First-principles data

tetragonal Hg4BeSe5 (I-4), hole carriers by HSE06 + SOC -> S at carrier concentration 1e+18 cm⁻³ and T = 300 K 478 μV/K, S at carrier concentration 1e+19 cm⁻³ and T = 300 K 286 μV/K, S at carrier concentration 1e+20 cm⁻³ and T = 300 K 122 μV/K, S at carrier concentration 1e+21 cm⁻³ and T = 300 K 44 μV/K
triclinic CuZn2V2O8 (P-1) by r²SCAN+U -> phonon mean free path at 50% cumulative lattice thermal conductivity at 300 K (BTE, r2SCAN+U) 36.9 nm, four-phonon contribution to the total scattering rate of heat-carrying phonons at 300 K (BTE, r2SCAN+U) 9.0 %
orthorhombic Y2ScAlN4 (Pmmm) by HSE06 hybrid DFT -> calculated bandgap energy 1.44 eV
monoclinic Mg2Zn3CdSe2Te4 (C2) by DFT (PBEsol) -> lowest Γ-point phonon frequency excluding acoustic modes (imaginary reported as negative) 40.02 cm^-1
orthorhombic Ca2MgAs2 (Cmc21), C replacing As (CAs), site 4a at 0 0.18 0.75 by r²SCAN+rVV10 with HSE06 band edges (remark: further charges may be stable) -> E_ZPL (electron capture, initial charge 0) 1.37 eV, E_rel (e⁻ capture at q = 0) 0.35 eV, mean phonon energy Eph for capture of an electron by the 0 charge state 26 meV, Huang–Rhys factor S (lower bound, electron capture, q = 0) 13.4, classical activation energy for non-radiative electron capture by a centre of charge 0 0.73 eV, vertical emission energy for radiative electron capture by the 0 state 1.01 eV
tetragonal Ba2CaWO6 (110) with a cubic BaZrO3 (100) overlayer by r²SCAN+rVV10 -> ideal work of separation 2.71 J m⁻², shortest interatomic distance across the interface 1.99 Å, interface dipole 1.46 eV
orthorhombic K2ZnGe2O6 (C2221) by r2SCAN meta-GGA -> E_hull 0.0 meV atom⁻¹, atomization energy per atom 4.45 eV per atom, volumetric mass density 3.78 g/cm3
CsCl-type ScPt by r2SCAN meta-GGA -> bare plasma frequency ωpl 7.49 eV, Fermi velocity vF (rms) 8.37 ×10⁵ m/s, product of electrical resistivity ρ and carrier mean free path λ 7.48 ×10⁻¹⁶ Ω m²